Compound, Space group, Theory, Remark, Result
Fe2Mg5O8, P-3m1, HSE06, -, magnetic moment per formula unit 0.00 μB
Bi3Mn3O11, Pn-3, r2SCAN+U, -, total spin moment 8.00 μB/formula unit
MoCoSi, F-43m, PBEsol, another spin order may be lower, total magnetic moment 0.54 μB/formula unit
Pd8NiPt, Cmmm, optB86b-vdW+SOC, doubtful; another spin order may be lower, total magnetic moment 2.32 μB/formula unit
Ba3Mo3O20Re2Tl2, I4_1/a, r2SCAN, -, total magnetic moment 0.00 μB per formula unit
O4Rb3Ta, I-42m, r2SCAN, -, total spin moment 0.00 μB per formula unit
AgHgI, F-43m, HSE06+D3, -, total magnetic moment per formula unit 0.00 μB
Cd3MgSe4, P-43m, r2SCAN, -, magnetic moment 0.00 μB per formula unit
Na2V(CO3)(SO4), P21/m, r2SCAN+U, -, net moment per formula unit 0.00 μB
Br5ClGe, P1, rev-vdW-DF2, -, M_tot 0.00 μB per formula unit
Se10Sn4V, P-3m1, rVV10, another spin order may be lower, net moment per formula unit 1.25 μB
CsTaB2O6, Pmn21, HSE06+D3, -, magnetic moment per formula unit 0.00 μB
CuF2·2H2O, C2/m, r2SCAN+U+rVV10, -, magnetic moment 0.00 μB/formula unit
AuCsO2, Cmcm, HSE06, -, net moment m per formula unit 0.00 μ_B
CaP2Si, Fdd2, r2SCAN+rVV10, -, magnetic moment 0.00 μB/formula unit
Ba2CuGe2O7, P-42_1m, r2SCAN0, other calculations of this phase find no net moment, magnetic moment 1.00 μB per formula unit
InS3Sc, R-3, r2SCAN+rVV10, -, net moment 0.00 μB/formula unit
Cs4S5W, P2_13, r2SCAN, -, total magnetic moment 0.00 μB per formula unit
NiCo2GeSi2, P4mm, LDA+SOC, -, net moment per formula unit 0.33 μB
FeGaMnNi, F-43m, PBEsol, -, total magnetic moment 4.02 μB/formula unit
Co2SiW, Fm-3m, r2SCAN, another spin order may be lower, total spin moment 3.91 μB/formula unit
AsBr5Mn4, I4_1/a, r2SCAN+U+rVV10, -, total magnetic moment 0.00 μB per formula unit
BaO·2H2O, P4mm, r2SCAN+rVV10, -, total spin moment 0.00 μB/formula unit
FeMn2SO7, Cm, PBE+U, another spin order may be lower, net magnetic moment 14.00 μB per formula unit